With PET-OMat-S+D3(BJ) (machine-learned potential), we obtain for ordered Ga₀.₅Al₀.₅P [#156] ((0001) biaxial strain, ε = -1%) an E_strained − E_unstrained of 2.469 meV/atom and a mean in-plane stress σ∥ (positive = tensile) of -2.013 GPa.

With r²SCAN+rVV10, we obtain for LiMg2AlTe4 [I-4] a mean atomic volume of 31 A^3/atom.

Calculations on Cr₇Fe₅Li₁₀O₂₆ [#1] with r²SCAN+U yield a mean atomic volume of 10 A^3/atom.

Measurements on CdGa2S4 (I-4) find a band gap of 3.4 eV (indirect, optical absorption). With r²SCAN, we obtain for cadmium gallium sulfide [#164] a calculated electronic band gap of 1.0 eV.